r2SCAN+rVV10 gives monoclinic Cs2Pt2In (space group C2/m) a conventional cell volume (Z = 4) of 885.4 Å³.